DFT results

Calculations on Ba2AlTaO6 (barium aluminum tantalate) in Fm-3m with r2SCAN shifted to the HSE06 gap yield a refractive index extrapolated to infinite wavelength of 2.05, an electronic part of the relative permittivity (εel) of 4.19, an optical constant n at 589 nm of 2.09, an Abbe number Vd of 39, an optical absorption edge at 1 μm⁻¹ (direct transitions only) of 5.38 eV and a calculated onset energy in excess of the band gap Eg of 0.20 eV.
Calculations on CsRbNa2I4 in P2/m with r2SCAN shifted to the HSE06 gap + spin-orbit coupling yield a refractive index extrapolated to infinite wavelength of 1.78, an electronic part of the relative permittivity (εel) of 3.17, an optical constant n at 589 nm of 1.83, a static electronic birefringence of 0.014, a birefringence at 589 nm of 0.016 and an Abbe number Vd of 25.
With r2SCAN shifted to the HSE06 gap, we obtain for Rb3Ac(BO3)2 in P-3m1 a refractive index extrapolated to infinite wavelength of 1.64, an electronic part of the relative permittivity (εel) of 2.70, an optical constant n at 589 nm of 1.66, a static electronic birefringence of 0.037, a birefringence at 589 nm of 0.039 and an Abbe number Vd of 57.
Calculations on ordered NbIrGe0.5Si0.5 in Pm with r2SCAN shifted to the HSE06 gap yield a refractive index extrapolated to infinite wavelength of 4.11, an electronic part of the relative permittivity (εel) of 16.9, an optical constant n at 589 nm of 5.19, a static electronic birefringence of 0.001, a birefringence at 589 nm of 0.006 and an optical absorption edge at 1 μm⁻¹ (direct transitions only) of 1.85 eV.
With r2SCAN+rVV10 shifted to the HSE06 gap, we obtain for HfCl2 in P21/m a refractive index extrapolated to infinite wavelength of 2.94, an electronic part of the relative permittivity (εel) of 8.67, a static electronic birefringence of 1.642, a birefringence at 589 nm of 0.710, an optical absorption edge at 1 μm⁻¹ (direct transitions only) of 1.48 eV and a calculated onset energy in excess of the band gap Eg of 0.16 eV.
With r2SCAN+U shifted to the HSE06 gap, we obtain for MgNi(TeO3)2 in C2/c a refractive index extrapolated to infinite wavelength of 2.15, an electronic part of the relative permittivity (εel) of 4.63, an optical constant n at 589 nm of 2.22, a static electronic birefringence of 0.126, a birefringence at 589 nm of 0.140 and an Abbe number Vd of 22.
Calculations on NH4Be(NH3)F3·NH3 in P212121 with r2SCAN+rVV10 shifted to the HSE06 gap yield a refractive index extrapolated to infinite wavelength of 1.42, an electronic part of the relative permittivity (εel) of 2.01, an optical constant n at 589 nm of 1.42, a static electronic birefringence of 0.019, a birefringence at 589 nm of 0.020 and an Abbe number Vd of 91.
With r2SCAN shifted to the HSE06 gap, we obtain for RaPtTeO6 in P312 a refractive index extrapolated to infinite wavelength of 1.99, an electronic part of the relative permittivity (εel) of 3.97, an optical constant n at 589 nm of 2.04, a static electronic birefringence of 0.128, a birefringence at 589 nm of 0.148 and an Abbe number Vd of 26.
Calculations on Zr2N2Te in Immm with r2SCAN shifted to the HSE06 gap yield a refractive index extrapolated to infinite wavelength of 2.94, an electronic part of the relative permittivity (εel) of 8.65, an optical constant n at 589 nm of 3.27, a static electronic birefringence of 0.538, a birefringence at 589 nm of 0.908 and an optical absorption edge at 1 μm⁻¹ (direct transitions only) of 1.88 eV.
With r2SCAN+rVV10 shifted to the HSE06 gap, we obtain for C2H7ClN4O4S in P-1 a refractive index extrapolated to infinite wavelength of 1.71, an electronic part of the relative permittivity (εel) of 2.93, an optical constant n at 589 nm of 1.74, a static electronic birefringence of 0.277, a birefringence at 589 nm of 0.310 and an Abbe number Vd of 31.
With r2SCAN shifted to the HSE06 gap, we obtain for KHg(OCN)3 in Pnma a refractive index extrapolated to infinite wavelength of 1.69, an electronic part of the relative permittivity (εel) of 2.84, an optical constant n at 589 nm of 1.71, a static electronic birefringence of 0.318, a birefringence at 589 nm of 0.341 and an Abbe number Vd of 36.
With r2SCAN+rVV10 shifted to the HSE06 gap, we obtain for C6H14Mn2N2O10P2 in P21/c a refractive index extrapolated to infinite wavelength of 1.63, an electronic part of the relative permittivity (εel) of 2.66, an optical constant n at 589 nm of 1.65, a static electronic birefringence of 0.077, a birefringence at 589 nm of 0.085 and an Abbe number Vd of 52.